First-principles data

Within r2SCAN+rVV10, Y8Si3AsTe4 (R-3m) is found to have a cell volume (hexagonal axes, Z = 3) of 1301 Å³ and a volume per atom of 27.11 Å³.
Within r2SCAN meta-GGA, Sr2Cu3Si2 (C2/m) is found to have a cell volume of 273.4 Å³ and a number of atoms in the cell of 14.
CuHgGaTe3 (Cm) was studied in vdW-DF-cx, where its cell volume (Z = 2) equals 363.5 Å³.
SrLa2Se4 (I-42d) was studied in r2SCAN meta-GGA, where its cell volume equals 770.0 Å³, its number of formula units Z equals 4 and its volume per atom equals 27.50 Å³.
CsSc16Hf12B6S24 (P2/m) was studied in r2SCAN+rVV10, where its cell volume equals 1056 Å³, its number of formula units Z equals 1 and its volume per atom equals 17.89 Å³.
Ni3Te4 (C2/m) was studied in DFT-LDA, where its cell volume (Z = 2) equals 268.9 Å³.
Ti6PdAg (Pm-3) was studied in EAM (force field), where its cell volume equals 143.5 Å³ and its number of atoms in the cell equals 8.
Within vdW-DF3-opt2, In2Al2NP3 (C2) is found to have a cell volume (16 atoms) of 319.8 Å³ and a volume per atom of 19.98 Å³.